DFT results

HSE06 run on SrCaGe (Pnma) finished: theoretical minimum direct band gap = 0.87 eV, mass per unit volume = 3.59 g/cm3, energy above the convex hull of competing phases = -31 meV atom⁻¹
HSE06 run on Sr₂NiZrO₆ (R3̄) finished: theoretical minimum direct band gap = 2.29 eV
HSE06 run on Li4CuCl5 (Cmmm) finished: theoretical minimum direct band gap = 4.27 eV
r2SCAN run on La₂AuNBr₂ (Ibam) finished: theoretical minimum direct band gap = 0.69 eV
r2SCANh run on LiBeAlF₆ (P312) finished: theoretical minimum direct band gap = 10.57 eV, mass per unit volume = 3.49 g/cm3, energy above the convex hull of competing phases = 172 meV atom⁻¹
HSE06+D3 run on double perovskite Ba₂ScNbO₆ finished: theoretical minimum direct band gap = 4.34 eV, mass per unit volume = 6.25 g/cm3, energy above the convex hull of competing phases = -97 meV atom⁻¹
HSE06 run on RbLuO₂ (R3̄m) finished: theoretical minimum direct band gap = 5.11 eV, mass per unit volume = 7.41 g/cm3; vs observed: density = 7.6 g/cm³
r2SCAN+U run on Ba₉FeO₁₀ (P3̄m1) finished: theoretical minimum direct band gap = 0.77 eV
r2SCAN+rVV10 run on Ge₂As₂Te₅ (Cm) finished: theoretical minimum direct band gap = 0.53 eV
r2SCAN+U run on Y₂Mn₆O₉ (P3̄1m) finished: theoretical minimum direct band gap = 2.71 eV
r2SCAN+rVV10 run on RbAuBr₃Cl (Pc) finished: theoretical minimum direct band gap = 1.77 eV
r2SCAN run on CuRuF₈ (P1̄) finished: theoretical minimum direct band gap = 0.77 eV